Calculated properties

| Formula | Space group | Theory | Result |
|---|---|---|---|
| trigonal MnCdZn2O4 | P3m1, trigonal | DFT (PBE) | cell volume V 110.2 Å³; number of formula units Z 1 |
| orthorhombic NaAg2NbTe4 | Fmm2, orthorhombic | DFT (PBEsol) | volume of the conventional unit cell (Z = 4) 1051 Å³; volume per atom 32.85 Å³ |
| rhombohedral PbZnSe2 | R-3m, rhombohedral | DFT-LDA | cell volume V (hexagonal axes, 12 atoms) 265.8 Å³ |
| zincblende GaSb | F-43m, cubic | PET-MAD-S 1.6+D3(BJ) (machine-learned potential) | volume of the unit cell 227.3 Å³; number of formula units Z 4 |
| tetragonal Ni6SbTe2 | I4mm, tetragonal | r2SCAN meta-GGA | volume of the unit cell 272.5 Å³; number of formula units Z 2; volume per atom 15.14 Å³ |
| tetragonal BaMnAu2 | P4/mmm, tetragonal | MACE-MPA-0 (machine-learned potential) | unit-cell volume 96.03 Å³; number of atoms in the cell 4; volume per atom 24.01 Å³ |
| GaAl2PSb2 | P3m1 | r2SCAN meta-GGA | cell volume V (Z = 1) 158.0 Å³ |
| tetragonal HfZr | P4/mmm, tetragonal | r2SCAN meta-GGA | cell volume 45.78 Å³; number of formula units Z 1 |